Formula	Symmetry	Functional	Result
Cu3(PO4)2	P21/c	r2SCAN+U	electrons per atom (filled shells, Cu 3d) 9.2; band centre from the valence band top (filled shells, Cu 3d) -3.47 eV; electrons per atom (filled shells, P 3p) 1.0; band centre from the valence band top (filled shells, P 3p) -5.46 eV; electrons per atom (filled shells, O 2p) 5.1; band centre from the valence band top (filled shells, O 2p) -3.27 eV
trirutile-type lithium hexafluoromolybdate(IV)	-	r2SCAN+U	electrons per atom (filled shells, Mo 4d) 3.4; band centre from the valence band top (filled shells, Mo 4d) -3.86 eV; electrons per atom (filled shells, F 2p) 5.6; band centre from the valence band top (filled shells, F 2p) -4.27 eV
Zr2V4Al3N3	C2/c	r2SCAN	electrons per atom (filled shells, Zr 4d) 2.9; band centre from the Fermi level (filled shells, Zr 4d) -2.84 eV; electrons per atom (filled shells, V 3d) 3.8; band centre from the Fermi level (filled shells, V 3d) -2.41 eV; electrons per atom (filled shells, Al 3p) 2.5; band centre from the Fermi level (filled shells, Al 3p) -3.45 eV
Rh2Y3La2	C2/m	r2SCAN	electrons per atom (filled shells, La 5d) 2.3; band centre from the Fermi level (filled shells, La 5d) -1.62 eV; electrons per atom (filled shells, La 4f) 0.2; band centre from the Fermi level (filled shells, La 4f) -1.76 eV; electrons per atom (filled shells, Y 4d) 1.9; band centre from the Fermi level (filled shells, Y 4d) -1.66 eV
C6O3N6	P6_3/m	r2SCAN+rVV10	electrons per atom (filled shells, C 2p) 2.4; band centre from the valence band top (filled shells, C 2p) -5.63 eV; electrons per atom (filled shells, O 2p) 4.6; band centre from the valence band top (filled shells, O 2p) -2.73 eV; electrons per atom (filled shells, N 2p) 2.8; band centre from the valence band top (filled shells, N 2p) -6.43 eV
GaInAuLa	F-43m	r2SCAN	electrons per atom (filled shells, Ga 4p) 1.8; band centre from the Fermi level (filled shells, Ga 4p) -2.62 eV
Sn3PtPd2Y3	P-62m	r2SCAN	electrons per atom (filled shells, Y 4d) 2.0; band centre from the Fermi level (filled shells, Y 4d) -2.49 eV; electrons per atom (filled shells, Pd 4d) 9.3; band centre from the Fermi level (filled shells, Pd 4d) -3.47 eV; electrons per atom (filled shells, Pt 5d) 8.9; band centre from the Fermi level (filled shells, Pt 5d) -3.97 eV
Sn3La10As3	P-62m	r2SCAN	electrons per atom (filled shells, La 5d) 2.1; band centre from the Fermi level (filled shells, La 5d) -1.64 eV; electrons per atom (filled shells, La 4f) 0.1; band centre from the Fermi level (filled shells, La 4f) -1.43 eV; electrons per atom (filled shells, Sn 5s) 1.3; band centre from the Fermi level (filled shells, Sn 5s) -7.11 eV
Ag3FeSc4	P4/mmm	r2SCAN	electrons per atom (filled shells, Sc 3d) 1.9; band centre from the Fermi level (filled shells, Sc 3d) -1.58 eV; electrons per atom (filled shells, Fe 3d) 6.8; band centre from the Fermi level (filled shells, Fe 3d) -1.91 eV; electrons per atom (filled shells, Ag 4d) 9.7; band centre from the Fermi level (filled shells, Ag 4d) -5.36 eV
Au2NaRb3Sb2	Pm	r2SCAN+rVV10	electrons per atom (filled shells, Rb 4p) 6.0; band centre from the valence band top (filled shells, Rb 4p) -11.93 eV; electrons per atom (filled shells, Au 5d) 9.8; band centre from the valence band top (filled shells, Au 5d) -3.67 eV; electrons per atom (filled shells, Sb 5s) 1.7; band centre from the valence band top (filled shells, Sb 5s) -8.41 eV
AuPd2Mo	R3m	r2SCAN	electrons per atom (filled shells, Mo 4d) 5.1; band centre from the Fermi level (filled shells, Mo 4d) -2.75 eV; electrons per atom (filled shells, Pd 4d) 9.2; band centre from the Fermi level (filled shells, Pd 4d) -3.13 eV; electrons per atom (filled shells, Au 5d) 9.7; band centre from the Fermi level (filled shells, Au 5d) -4.37 eV
Sc3Ru2In3	P-62m	r2SCAN	electrons per atom (filled shells, Sc 3d) 1.8; band centre from the Fermi level (filled shells, Sc 3d) -1.82 eV; electrons per atom (filled shells, Ru 4d) 7.6; band centre from the Fermi level (filled shells, Ru 4d) -1.80 eV; electrons per atom (filled shells, In 5s) 1.2; band centre from the Fermi level (filled shells, In 5s) -5.84 eV
Na5InI6	C2/m	r2SCAN+rVV10	electrons per atom (filled shells, In 5s) 2.0; band centre from the valence band top (filled shells, In 5s) -2.65 eV; electrons per atom (filled shells, In 5p) 1.1; electrons per atom (filled shells, I 5p) 5.6; band centre from the valence band top (filled shells, I 5p) -2.19 eV
La3Rh4Al7	C2/m	r2SCAN	electrons per atom (filled shells, La 5d) 2.3; band centre from the Fermi level (filled shells, La 5d) -2.57 eV; electrons per atom (filled shells, La 4f) 0.2; band centre from the Fermi level (filled shells, La 4f) -1.76 eV; electrons per atom (filled shells, Rh 4d) 8.4; band centre from the Fermi level (filled shells, Rh 4d) -2.59 eV
Bi3AsO7	C222_1	r2SCAN	electrons per atom (filled shells, As 4p) 1.2; band centre from the valence band top (filled shells, As 4p) -6.04 eV; electrons per atom (filled shells, O 2p) 5.0; band centre from the valence band top (filled shells, O 2p) -3.21 eV
Rh5Fe4	I4/mmm	r2SCAN	electrons per atom (filled shells, Fe 3d) 6.5; band centre from the Fermi level (filled shells, Fe 3d) -3.26 eV; electrons per atom (filled shells, Rh 4d) 8.3; band centre from the Fermi level (filled shells, Rh 4d) -2.76 eV